Calculated properties

r2SCAN predicts that orthorhombic Mg₂ZnO₃ (space group Immm) has a calculated band gap of 3.63 eV.